Computed values

* Bi1 O6 Sr2 V1 (Cmc21): r2SCAN meta-GGA bulk-to-shear modulus ratio 2.25, longitudinal sound velocity 4.18 km/s, sound velocity vT (shear mode) 2.21 km/s, average elastic wave velocity vm 2.47 km/s, θ_Debye 288 K, minimum lattice thermal conductivity 0.74 W/(m·K)
* SnH5C2PO3 (Cc): r2SCAN+rVV10 shear modulus of elasticity 10.6 GPa, tensile modulus 26.2 GPa, Poisson ratio (ν) 0.24, volumetric mass density 2.84 g cm⁻³, bulk modulus of elasticity 15.3 GPa, universal anisotropy factor AU 3.4
* η-Cu2In (P63/mmc): r2SCAN meta-GGA (remark: has imaginary modes) most negative phonon frequency -44 cm-1, maximum phonon wavenumber 223 cm-1
* As1 Cs1 K2 O4 (I-42m), +0.5% uniaxial strain parallel to [110]: HSE06+BSE binding energy of the lowest Q = 0 exciton 1.197 eV, refractive index at 589 nm including excitonic effects 1.725
* As1 Sr2 (I4/mmm): rSCAN calculated bandgap 0.00 eV
* Zr2CoPtCu2Al2 (P-4m2): vdW-DF-C09 near-Fermi-level density of states (DOS, window half-width ≈ 0.4 eV) 0.594 states/eV per atom
* zinc tungstate (ZnWO4) (P2/c), under uniaxial strain of +2% in the [010] direction, other dimensions fixed: r2SCAN meta-GGA minimum optical phonon frequency ω_min at the Γ point (imaginary modes negative) 80.65 cm-1
* Bi2Cu2HfO4Se2 (I4/mmm): r2SCAN meta-GGA formation energy per atom -1.50 eV per atom
* C4H7Al3FN2O12P3 (P-1): r2SCAN+rVV10 fluorine 2p occupation number per atom 5.7, band center ε_2p − E_VBM of occupied F states -3.41 eV
* Cu1 Ni2 Zn6 (P-3m1): r2SCAN meta-GGA wavelength of the dip in reflectivity 570 nm, reflectivity at the dip 38 %
* (C4H10N2)(C6H6O2) (P-1): r2SCAN+rVV10 bulk modulus K 17 GPa
* Al5 Rh6 Si1 (Immm): r2SCAN meta-GGA principal EFG component Vzz at the Si site -0.59 ×10²¹ V/m², EFG asymmetry parameter η at the Si site 0.27
* Rb3Nb2AsSe11 (Cc): optB88-vdW calculated direct gap Eg^dir 1.16 eV
* K1 La1 S1 Se1 (R3m): MACE-MPA-0 (machine-learned potential) formation energy per atom -1.88 eV per atom
* alpha-alumina, Fe-for-Al substitution, in the growth limit that most favours this defect: r2SCAN with HSE06 band edges formation energy in the -1 charge state with the Fermi level at the valence band maximum 5.28 eV, formation energy in the -2 charge state with the Fermi level at the valence band maximum 12.76 eV, formation energy in the -3 charge state with the Fermi level at the valence band maximum 21.33 eV
* Ag3 Br8 Cd1 Na3 (R-3m): r2SCAN + spin-orbit coupling r2SCAN Eg w/ SOC 2.76 eV
* Ca6 Hf1 O8 (Fm-3m), Cl-for-O substitution, 24e site at (0.22, 0, 0), most favorable growth conditions for the defect: r2SCAN with HSE06 band edges (remark: further charges may be stable) defect formation energy at mid-gap -0.16 eV
* Ag4 Ba3 La1 (Pm): r2SCAN meta-GGA elastic modulus c44 12.5 GPa, elastic modulus c55 11.3 GPa, elastic modulus c66 13.9 GPa, elastic modulus c15 0.8 GPa, elastic modulus c25 1.5 GPa, elastic modulus c35 0.3 GPa
* Al0.6875Ga0.3125N/Al0.4375Ga0.5625N on AlN(0001): HSE06 + spin-orbit coupling (remark: this method failed a lab check: barrier for holes) valence band offset of Al0.6875Ga0.3125N with respect to Al0.4375Ga0.5625N -0.190 eV
* Ir1 Mg2 Rh9 (P4/mmm): r2SCAN meta-GGA real dielectric function ε1(633 nm) -29, imaginary dielectric function ε2(633 nm) 31
* As2 In1 Mg1 Rb1 (C2/m): HSE06 hybrid DFT calculated bandgap 1.30 eV
* BaV2F6 (P-31m): GGA-PBEsol (remark: not the ground state) single-crystal elastic constant C44 27.27 GPa, max. atomic spin moment ms 2.365 μ_B, Hill-averaged Poisson ratio 0.386, polycrystalline longitudinal sound velocity 4.617 km/s, isotropic aggregate VS 1.988 km/s, θD^el 266.1 K
* Ag8Al (I4/mmm): GGA-PBEsol (remark: doubtful) near-Fermi-level density of states (DOS, window half-width ≈ 0.2 eV) 0.305 states/eV per atom
* Y3PdAl5 (P-62m): r2SCAN meta-GGA Im ε_inter at ħω = 3 eV 12, Im ε_inter at ħω = 5 eV 7.8